Calculated properties

| Compound | Space group | Functional | Volumetric mass density [g cm⁻³] | Decomposition energy ΔE<sub>d</sub> (compound minus competing phases) [meV/atom] | Cohesion energy [eV/atom] |
|---|---|---|---|---|---|
| dibismuth tetroxide (BiO<sub>2</sub>) | C2/c | r2SCAN+rVV10 | 9.50 | -11 | 3.89 |